Computed values

Q: What does r2SCAN give for RaFeIO6 (space group P312)?
A: The conventional cell volume is 141.8 Å³, the number of formula units Z is 1 and the volume per atom is 15.76 Å³.

Q: What does PET-OMAD-S (machine-learned potential) give for BaBe₂PAs (space group I4mm)?
A: The conventional cell volume is 183.8 Å³ and the number of atoms in the cell is 10.

Q: What does SevenNet-l3i5 (machine-learned potential) give for Ti₄Ir₄SiGe₃ (space group Pm)?
A: The conventional cell volume is 184.4 Å³ and the number of formula units Z is 1.

Task: estimate the rev-vdW-DF2 result for HgBr (space group I4/mmm).
Answer: conventional cell volume 246.2 Å³, number of atoms in the cell 8 and volume per atom 30.78 Å³

Q: What does WC give for In (space group Pa-3)?
A: The conventional cell volume (8 atoms) is 211.8 Å³.

Task: estimate the PBEsol result for hexagonal Co₂Ge.
Answer: conventional cell volume 66.56 Å³, number of formula units Z 2 and volume per atom 11.09 Å³

Q: What does PET-OMat-S (machine-learned potential) give for Sr₂ZnCd₃Al₂Si₂ (space group C2)?
A: The conventional cell volume is 457.1 Å³ and the number of atoms in the cell is 20.

Q: What does HSE06 give for Sn₃Te₂Se (space group R32)?
A: The conventional cell volume (hexagonal axes) is 546.4 Å³ and the number of formula units Z is 3.

Q: What does MACE-MPA-0 (machine-learned potential) give for Ti₂CoPt₂Si₄ (space group P3̄m1)?
A: The conventional cell volume (9 atoms) is 144.2 Å³.

Task: estimate the r2SCAN result for ZrCoSi (space group Pnma).
Answer: conventional cell volume 177.1 Å³ and number of formula units Z 4

Q: What does EAM (force field) give for hcp Ta (remark: doubtful: it relaxed to a cell whose proportions differ from the given one's by over 8%)?
A: The conventional cell volume is 35.49 Å³, the number of atoms in the cell is 2 and the volume per atom is 17.74 Å³.

Q: What does r2SCAN+D3(BJ) give for C₁₂H₁₀Cl₂HgN₂O₄ (space group P1̄)?
A: The conventional cell volume (Z = 1) is 340.7 Å³.

Q: What does PET-OMat-S+D3(BJ) (machine-learned potential) give for B3PSb2 (space group P3m1)?
A: The conventional cell volume (12 atoms) is 188.4 Å³.

Q: What does MACE-MPA-0 (machine-learned potential) give for MnSn2 (space group I4/mcm)?
A: The conventional cell volume (Z = 4) is 242.6 Å³ and the volume per atom is 20.22 Å³.

Q: What does PBEsol+D3 give for Ga2TeSe (space group P-3m1)?
A: The conventional cell volume is 210.8 Å³ and the number of formula units Z is 2.

Task: estimate the PBE result for GaAl₂BN₄ (space group Cm).
Answer: conventional cell volume (16 atoms) 155.2 Å³